O6 Pd2 Ti1 (P2/m) by r2SCANh => volume of the unit cell 185.9 Å³, number of formula units Z 2
Br1 Cl1 In2 O6 (R3m) by BLYP => volume of the unit cell (hexagonal axes) 627.0 Å³, number of formula units Z 3, volume per atom 20.90 Å³
Cs1 Ni2 Te2 (I4/mmm) by r²SCAN => volume of the unit cell (10 atoms) 266.4 Å³
Bi5 Cl1 Sr8 (I-4) by r2SCAN+rVV10 => volume of the unit cell 1016 Å³, number of formula units Z 2
Ag2 Ca1 (Imma) by CHGNet 0.3.0 (machine-learned potential) => volume of the unit cell 284.4 Å³, number of atoms in the cell 12
Ca1 Mg12 O36 Zn23 (Cm) by r2SCANh => volume of the unit cell 1706 Å³, number of formula units Z 2
cesium hexafluorouranate(V) (R-3) by GGA-PBEsol => volume of the unit cell (hexagonal axes, 24 atoms) 465.0 Å³
InAlO3 (P63/mmc) by GGA-PBE => volume of the unit cell (10 atoms) 112.5 Å³
Pd14 Sc1 Te1 (P4/mmm) by r²SCAN => volume of the unit cell 247.8 Å³, number of formula units Z 1, volume per atom 15.49 Å³
Ba3 Ge1 O5 (P-43m) by MS2 => volume of the unit cell 174.1 Å³, number of atoms in the cell 9
Hg4 Mg7 S16 Sn1 Zn4 (I-4) by r2SCANh => volume of the unit cell (Z = 2) 1478 Å³, volume per atom 23.09 Å³
magnesium germanium nitride (P3m1) by r²SCAN => volume of the unit cell 47.70 Å³, number of formula units Z 1